At the r²SCAN+D3(BJ)-ATM level, KS₃Sn [#2] shows a unit cell volume (Z = 2) of 266.1 Å³.

According to MACE-MPA-0 (machine-learned potential), AlIn₃N₆Sc₂ [#1] has a unit cell volume of 174.6 Å³ and a number of formula units Z of 1.